DFT results

According to r2SCAN meta-GGA, CeIr2B2 (Fddd) has a size of the spin moment per cerium atom with spin-orbit interaction included of 0.92 Bohr magnetons and a total m<sub>s</sub> (with SOC) of 1.06 μB per formula unit. At the r2SCAN meta-GGA level, MnCoSn<sub>4</sub> (I4/m) shows a size of the spin moment per cobalt atom with spin-orbit interaction included of 1.05 Bohr magnetons and a total m<sub>s</sub> (with SOC) of 1.02 μB per formula unit. According to r²SCAN+rVV10, K<sub>2</sub>AgNp<sub>2</sub>Se<sub>6</sub> (P-1) has a size of the spin moment per neptunium atom with spin-orbit interaction included of 2.79 Bohr magnetons. According to r2SCAN meta-GGA, Cs2Pa(BO3)2 (R-3m) has a size of the spin moment per protactinium atom with spin-orbit interaction included of 0.74 Bohr magnetons. According to r²SCAN+rVV10, NiMnTeS (R3m) has a size of the spin moment per nickel atom with spin-orbit interaction included of 0.47 Bohr magnetons and a size of the spin moment per manganese atom with spin-orbit interaction included of 3.93 Bohr magnetons. According to r²SCAN+rVV10, FrGdSe<sub>2</sub> (R-3m) has a size of the spin moment per gadolinium atom with spin-orbit interaction included of 6.96 Bohr magnetons. According to r2SCAN meta-GGA, Li2PuMo2O10 (P-1) has a size of the spin moment per plutonium atom with spin-orbit interaction included of 1.52 Bohr magnetons and a total m<sub>s</sub> (with SOC) of 1.87 μB per formula unit. According to r²SCAN+U, V<sub>3</sub>W(PO<sub>4</sub>)<sub>6</sub> (P1) has a size of the spin moment per vanadium atom with spin-orbit interaction included of 0.81 Bohr magnetons and a total m<sub>s</sub> (with SOC) of 3.00 μB per formula unit. At the r2SCAN meta-GGA level, Na3U2VS6 (C2/m) shows a size of the spin moment per uranium atom with spin-orbit interaction included of 2.11 Bohr magnetons and a size of the spin moment per vanadium atom with spin-orbit interaction included of 2.39 Bohr magnetons. According to r²SCAN+rVV10, La2Ru2I (P63/mmc) has a size of the spin moment per ruthenium atom with spin-orbit interaction included of 0.67 Bohr magnetons and a total m<sub>s</sub> (with SOC) of 1.32 μB per formula unit. At the r²SCAN+rVV10 level, LiNpSbS<sub>4</sub> (Imma) shows a size of the spin moment per neptunium atom with spin-orbit interaction included of 2.79 Bohr magnetons. At the r2SCAN meta-GGA level, Mg4MoPt15 (P4/mmm) shows a size of the spin moment per molybdenum atom with spin-orbit interaction included of 0.42 Bohr magnetons.